SevenNet-l3i5 (machine-learned potential) gives tetragonal ordered LiCl0.5Br0.5 in I-42d a unit cell volume of 375.1 Å³ and a number of atoms in the cell of 16.
r2SCAN+SOC gives tetragonal BaCaSbF in P4/nmm a unit cell volume (Z = 2) of 237.7 Å³.
DFT (PBEsol) predicts that orthorhombic AuGe2SiP4 in Fmm2 has a unit cell volume (32 atoms) of 642.4 Å³.
DFT (r2SCAN) predicts that LiCaSbO4 in P2/c has a unit cell volume (14 atoms) of 183.8 Å³.
DFT (r2SCAN) predicts that Mn2HfGeN4 in Cm (remark: not the ground state) has a unit cell volume of 238.2 Å³ and a number of atoms in the cell of 16.
LAK predicts that bcc indium has a unit cell volume (2 atoms) of 59.01 Å³ and a volume per atom of 29.51 Å³.
DFT (r2SCAN) predicts that rhombohedral Au2SbTe in R-3m has a unit cell volume (hexagonal axes) of 283.2 Å³, a number of formula units Z of 3 and a volume per atom of 23.60 Å³.
DFT (PBEsol) gives Ti3NbAl2N2 in P3m1 a unit cell volume of 105.1 Å³ and a number of formula units Z of 1.
DFT (PBEsol) predicts that NaSr4Ta3O12 in Im-3m has a unit cell volume of 531.4 Å³, a number of atoms in the cell of 40 and a volume per atom of 13.29 Å³.
DFT (r2SCAN) gives defect chalcopyrite CdGa2S4 in I-4 a unit cell volume of 319.9 Å³, a number of formula units Z of 2 and a volume per atom of 22.85 Å³.
DFT (PBEsol) gives monoclinic Sc3AlN4 in P2_1/m a unit cell volume of 168.0 Å³ and a number of formula units Z of 2.
PET-OMAD-S (machine-learned potential) gives orthorhombic PtPd4Cu3 in Pmmm a unit cell volume of 108.0 Å³, a number of formula units Z of 1 and a volume per atom of 13.50 Å³.